Simulation summary

[EAM (force field)] TiNiCuAl [F-43m] (remark: without LO-TO splitting): top optical phonon = 252 cm-1